1. cesium hexachlorotungstate(V) (C2/c, No. 15): r²SCAN (remark: the magnetic order is undecided) magnetic moment per formula unit 0.00 μB
2. molybdenum trifluoride (P6_3/mcm, No. 193): r2SCAN+U magnetic moment per formula unit 0.00 μB
3. Hf3 Mg4 Rh8 Ti1 (Pm-3m, No. 221): GGA-PBEsol magnetic moment per formula unit 0.00 μB
4. C1 O6 Sn1 Zn2 (P1, No. 1): r2SCAN+rVV10 magnetic moment per formula unit 0.00 μB